First-principles data

compound	space group	system	theory	remark	result
Rh₂CrAl	P4/mmm, no. 123	-	r2SCAN	-	maximum sphere-projected spin moment 3.06 μB
Ag₂Mo₂O₇	P1̄, no. 2	C dopant on an O site, site 2i at 0.14 0.75 0.84	r2SCAN with HSE06 band edges	-	transition level (+4/+3) above E_v 1.46 eV; transition level (+4/+3) below E_c 1.62 eV; transition level (+3/+1) above E_v 1.51 eV; transition level (+3/+1) below E_c 1.57 eV; double acceptor level (−1/−2) above E_v 2.18 eV; double acceptor level (−1/−2) below E_c 0.91 eV
Ba₁₃Sn₈Si₆As₂₂	I4̄2m, no. 121	In dopant on a Sn site	r2SCAN+rVV10 with HSE06 band edges	further charges may be stable	acceptor level (0/−1) above E_v 0.44 eV; acceptor level (0/−1) below E_c 0.74 eV
Pb₃Ti₂SnO₉	Cm, no. 8	-4.5% uniaxial strain along [001], other dimensions held	HSEsol	-	calculated minimum direct energy gap 3.688 eV